{"formula": "V2Pd2AgAu", "sg": "C2", "xc": "PBEsol+DMFT", "electronic heat capacity coefficient γ [mJ/(mol K²)]": 19.974}
{"formula": "Ca3Pd2Ag", "sg": "Cmmm", "xc": "r2SCAN", "energy above hull [meV/atom]": 23, "cohesive energy [eV/atom]": 3.43, "states at Fermi level [per eV per atom]": 0.28, "unenhanced Sommerfeld coefficient [mJ/(mol K²)]": 3.96, "density [g/cm³]": 5.39}
{"formula": "BaSrPt2", "sg": "Amm2", "xc": "r2SCAN", "energy above hull [meV/atom]": 54, "cohesive energy [eV/atom]": 4.64, "states at Fermi level [per eV per atom]": 0.10, "unenhanced Sommerfeld coefficient [mJ/(mol K²)]": 0.96, "density [g/cm³]": 9.11, "formation energy with spin-orbit coupling [eV/atom]": -0.785}
{"formula": "Mg2Rh5PdB2", "sg": "P4/mbm", "xc": "r2SCAN", "energy above hull [meV/atom]": 33, "cohesive energy [eV/atom]": 5.17, "states at Fermi level [per eV per atom]": 0.64, "unenhanced Sommerfeld coefficient [mJ/(mol K²)]": 15.2, "density [g/cm³]": 8.75}
{"formula": "a-GeO2-PbO (molar ratio 84:16)", "xc": "r2SCAN+rVV10", "remark": "a learned potential made the glass", "vibrational entropy at 300 K [k_B per atom]": 2.55, "zero-point energy [meV/atom]": 74.4}
{"formula": "BaAg2S2", "sg": "I4/mmm", "xc": "r2SCAN", "lowest optical phonon at the zone centre (negative if imaginary) [cm⁻¹]": 39.23, "thermal expansion coefficient across the c axis at 300 K [10⁻⁶/K]": 26.87, "mean Grüneisen parameter at 300 K": 2.490, "heat capacity at constant pressure at 300 K [J/(mol K)]": 126.70, "entropy at 298.15 K [J/(mol K)]": 218.95}
{"formula": "Rh2AgSn2", "sg": "P4/mbm", "xc": "r2SCAN", "energy above hull [meV/atom]": 67, "cohesive energy [eV/atom]": 4.38, "states at Fermi level [per eV per atom]": 0.32, "unenhanced Sommerfeld coefficient [mJ/(mol K²)]": 3.80, "density [g/cm³]": 10.37, "formation energy with spin-orbit coupling [eV/atom]": -0.318}
{"formula": "TaPd5", "sg": "Cmmm", "case": "ε_biax = +0.8% in the (010) plane", "xc": "PBEsol+DMFT", "electronic heat capacity coefficient γ [mJ/(mol K²)]": 6.660}